First-principles data

We ran r2SCAN+rVV10 on a-Sn0.71Ge0.15Ga0.14O1.93 (remark: a learned potential made the glass) and found that its mass density is 6.05 g/cm^3.
We ran DFT-r2SCAN on Zr0.75Ni0.25 amorphous alloy (remark: a learned potential made the glass) and found that its mass density is 6.95 g/cm^3.
When Hf3BN2 (Immm) is calculated with DFT-r2SCAN, the ρ is 12.88 g/cm^3, the energy relative to competing phases is 10 meV atom⁻¹, the cohesive energy Ec is 7.38 eV atom⁻¹ and the total DOS at the Fermi energy is 0.21 per eV per atom.
We ran r2SCAN+rVV10 on Y5Al3Se12 (Ia-3d) and found that its ρ is 4.71 g/cm^3, its energy relative to competing phases is 56 meV atom⁻¹ and its cohesive energy Ec is 4.95 eV atom⁻¹.